formula & space group & theory & result \\
\hline
MgTa2Ti & P4/mmm & r²SCAN & unit cell volume 73.38 Å³; number of atoms in the cell 4 \\
tetragonal CuGa5Te8 & P-42m & r²SCAN+rVV10 & unit cell volume 416.1 Å³; number of atoms in the cell 14 \\
tetragonal zirconia & I4/m & rev-vdW-DF2 & unit cell volume (24 atoms) 347.7 Å³; volume per atom 14.49 Å³ \\
trigonal Pb3SrNb2O9 & P-3m1 & MACE-MPA-0 (machine-learned potential) & unit cell volume 246.4 Å³; number of atoms in the cell 15 \\
rhombohedral potassium iodate & R3 & r²SCAN & unit cell volume (hexagonal axes) 1067 Å³; number of atoms in the cell 60; volume per atom 17.78 Å³ \\
cubic indium fluoride & Fm-3m & r²SCAN & unit cell volume 156.4 Å³; number of formula units Z 4; volume per atom 9.773 Å³ \\
tetragonal ordered In0.5Al0.5P & I-42d & AM05 & unit cell volume (16 atoms) 364.5 Å³ \\
Ta2CSe2 & P-3m1 & r²SCAN+rVV10 & unit cell volume 86.40 Å³; number of formula units Z 1 \\